[rVV10] AsSeCl in C2/m, at 4 GPa: lattice constant a = 11.96 Å, lattice constant b = 3.702 Å, lattice constant c = 6.334 Å, density = 4.578 g/cm³, mean distance to the nearest neighbour = 2.634 Å, shortest distance from Se to its first shell of neighbours = 2.568 Å